First-principles data

* CdBr₂/GaGeTe heterobilayer: r2SCAN+rVV10 with HSE06 band edges electron barrier from the lower sheet into the upper 0.207 eV
* BiClTe/MgAl₂Se₄ heterobilayer: r2SCAN+rVV10 with HSE06 band edges electron barrier from the lower sheet into the upper -1.14 eV
* ZrNCl on SnSe2: r2SCAN+rVV10 with HSE06 band edges electron barrier from the lower sheet into the upper 0.531 eV
* PbFI/WSe₂ heterobilayer: r2SCAN+rVV10 with HSE06 band edges electron barrier from the lower sheet into the upper -0.666 eV
* SrFI/Bi₂Te₂Se heterobilayer: r2SCAN+rVV10 with HSE06 band edges electron barrier from the lower sheet into the upper 3.15 eV
* ZrNBr on SnS2: r2SCAN+rVV10 with HSE06 band edges electron barrier from the lower sheet into the upper 0.505 eV
* ZrSe2 on PbI2: r2SCAN+rVV10 with HSE06 band edges electron barrier from the lower sheet into the upper -0.659 eV
* MoO₃/MoSe₂ heterobilayer: r2SCAN+rVV10 with HSE06 band edges (remark: unreliable, as it has next to no gap) electron barrier from the lower sheet into the upper -1.546 eV
* BiOCl on PtSeS: r2SCAN+rVV10 with HSE06 band edges electron barrier from the lower sheet into the upper -0.120 eV
* InOCl/GeS heterobilayer: r2SCAN+rVV10 with HSE06 band edges electron barrier from the lower sheet into the upper -1.35 eV